| compound | space group | method | result |
|---|---|---|---|
| RbPbI$_{2}$F | #123 | r²SCAN+rVV10 | energy above hull (E$_{hull}$) 101 meV/atom; cohesive energy of the solid 3.14 eV per atom; density ρ 4.92 g/cm^3; energy of formation including the spin-orbit interaction -1.536 eV per atom |
| K5PuF9 | Cmc21 | r²SCAN+U | energy above hull (E$_{hull}$) 0.0 meV/atom; density ρ 3.95 g/cm^3 |
| CaZn$_{2}$MnF$_{8}$ | #82 | r²SCAN+U | energy above hull (E$_{hull}$) 27 meV/atom; density ρ 4.34 g/cm^3 |
| K$_{2}$C$_{5}$O$_{9}$N$_{8}$ | #2 | DFT (r2SCAN) | energy above hull (E$_{hull}$) 773 meV/atom; cohesive energy of the solid 4.56 eV per atom; density ρ 2.13 g/cm^3 |
| CrTa$_{2}$O$_{5}$N | #65 | r²SCAN+U | energy above hull (E$_{hull}$) 44 meV/atom; density ρ 8.35 g/cm^3; energy of formation including the spin-orbit interaction -2.612 eV per atom |
| K2PtI2Br4 | I4/mmm | r²SCAN+rVV10 | energy above hull (E$_{hull}$) 21 meV/atom; cohesive energy of the solid 2.91 eV per atom; density ρ 4.79 g/cm^3; energy of formation including the spin-orbit interaction -1.033 eV per atom |
| C$_{8}$H$_{22}$MnSi$_{2}$ | #2 | r²SCAN+rVV10 | energy above hull (E$_{hull}$) 85 meV/atom; cohesive energy of the solid 4.00 eV per atom; density ρ 1.33 g/cm^3 |
| (PCl4)(Cl3) | P-421m | r²SCAN+rVV10 | energy above hull (E$_{hull}$) 0.0 meV/atom; cohesive energy of the solid 2.26 eV per atom; density ρ 1.99 g/cm^3 |